Computed values

PET-MAD-S 1.6 (machine-learned potential) run on Ti2SiGe (Pm) finished: ω_max(Γ) of the simulation cell = 387.3 1/cm, enthalpy of mixing ΔH_mix from the Cmcm end members TiSi and TiGe = 13.93 meV atom⁻¹
PET-OMat-S (machine-learned potential) run on ZrFePt2 (C2/m) finished: ω_max(Γ) of the simulation cell = 216.5 1/cm
DFT-r2SCAN run on In2SiS (I-42d) finished: ω_max(Γ) of the simulation cell = 357.3 1/cm
PET-OMat-S (machine-learned potential) run on CrNb2CN2 (Immm), +1.5% biaxial strain in the (010) plane finished: ω_max(Γ) of the simulation cell = 674.4 1/cm, E(ε) − E(0) = 6.693 meV atom⁻¹, average in-plane stress (tensile positive) = 6.400 GPa
DFT-HSE06 run on PtAuAl4 (P4/mmm) (remark: doubtful: the k-mesh, or the interpolation on it, may be too coarse) finished: ω_max(Γ) of the simulation cell = 335.5 1/cm
PET-OMAD-S (machine-learned potential) run on Zr4CdGa (I422) finished: ω_max(Γ) of the simulation cell = 238.3 1/cm
MACE-MPA-0 (machine-learned potential) run on MgZnSb2O7 (C2) finished: ω_max(Γ) of the simulation cell = 854.6 1/cm, enthalpy of mixing ΔH_mix from the C2/m end members Mg2Sb2O7 and Zn2Sb2O7 = 3.533 meV atom⁻¹
PET-MAD-S 1.6 (machine-learned potential) run on CaCd3Zn2N2As2 (Pm) finished: ω_max(Γ) of the simulation cell = 622.5 1/cm